DFT results

r2SCAN+D3(BJ) predicts that germanium disulfide (GeS2) (P42/nmc) has a unit cell volume (Z = 2) of 133.0 Å³. SevenNet-l3i5 (machine-learned potential) gives NaBaLaTeO6 (F-43m) a cell volume V (40 atoms) of 566.5 Å³. DFT (PBEsol) gives TaIrCuIn (F-43m) a unit cell volume of 251.0 Å³ and a number of atoms in the cell of 16. PET-OMat-S (machine-learned potential) predicts that Sc3AlN4 (C2/m) has a cell volume of 346.7 Å³, a number of formula units Z of 4 and a volume per atom of 10.83 Å³. r2SCAN-L gives RuSn2 (I4/mcm) a unit-cell volume (Z = 4) of 238.8 Å³. r2SCAN meta-GGA predicts that FeAlSi2 (Cmce) has a volume of the conventional unit cell (32 atoms) of 408.3 Å³. DFT (PBEsol) predicts that Y2SiSe (I41/amd) has a cell volume of 377.5 Å³ and a number of atoms in the cell of 16. GAM gives Y2Fe4SiGe3 (Amm2) (remark: doubtful: it relaxed to a cell whose proportions differ from the given one's by over 8%) a cell volume V of 324.4 Å³ and a number of formula units Z of 2. HSE06 hybrid DFT predicts that Pd7Al3 (C2/m) has a cell volume V of 288.7 Å³, a number of formula units Z of 2 and a volume per atom of 14.43 Å³. DFT (PBEsol) gives PtO2 (Pa-3) a unit cell volume of 118.5 Å³ and a number of formula units Z of 4. MACE-MPA-0 (machine-learned potential) predicts that Y6NbSe12 (R-3) has a conventional cell volume (hexagonal axes, Z = 3) of 1544 Å³. PET-OMAD-S (machine-learned potential) predicts that TaWC2 (R-3m) has a unit cell volume (hexagonal axes, Z = 3) of 127.1 Å³. r2SCAN+U gives Lu2MgWO6 (P1) a unit cell volume of 118.2 Å³ and a number of formula units Z of 1. r2SCAN meta-GGA gives gamma-lithium thiophosphate a unit cell volume of 314.9 Å³ and a number of formula units Z of 2. r2SCAN meta-GGA gives Sc2NbGe2 (P4/mbm) a unit-cell volume (Z = 2) of 188.3 Å³. r2SCAN meta-GGA gives Nb5Co4Ge (Cm) a unit-cell volume (40 atoms) of 582.0 Å³.